C₈H₁₂ClN₃O₃S (P2₁, No. 4) / r2SCAN + SOC / SOC-induced valence-band spin splitting 0.00 meV / spin splitting Δ_CB 0.00 meV
La2SiO5 (C2/c) / r2SCAN + SOC / SOC-induced valence-band spin splitting 0.00 meV / valence-band spin-splitting coefficient α 0.00 eV Å / spin splitting Δ_CB 0.00 meV / k-linear conduction-band spin-splitting coefficient 0.00 eV Å